Calculated properties

[r²SCAN+rVV10] Rb2NaUS4 (P2/m): electron mass parallel to the b-axis = 13 m_0
[r²SCAN+rVV10] F6NS2Sb (C2/m): effective electron mass at 7° to the a* axis = 1.7 m_0, electron mass parallel to the b-axis = 3.7 m_0, effective electron mass at 7° to the c direction = 27 m_0
[r²SCAN+rVV10] C4H3BrClN3 (P21/c): effective electron mass at 5° to the a* axis = 1.4 m_0, electron mass parallel to the b-axis = 20 m_0, effective electron mass at 5° to the c direction = 25 m_0
[r²SCAN+rVV10] KSn2Br5 (I4/mcm): ab-plane effective electron mass = 0.29 m_0, electron effective mass along [001] = 49 m_0